Simulation summary

formula & space group & method & result \\
\hline
Cu3Ag & C2/m & DFT (r2SCAN) & unscreened plasma energy of free electrons 8.41 eV; least unscreened plasma energy over polarisations 8.14 eV; lowest plasmon 8.95 eV; plasmonic quality −ε1/ε2 at 633 nm 1.7; sunlight absorbed by an opaque piece 18 %; daylight through a 10 nm film 44 % \\
La6Sb3P2Se & C2/m & r2SCAN+rVV10 & unscreened plasma energy of free electrons 2.69 eV; least unscreened plasma energy over polarisations 2.54 eV; lowest plasmon 0.75 eV; width of clear window above plasmon 0.23 eV; sunlight absorbed by an opaque piece 66 %; daylight through a 10 nm film 47 % \\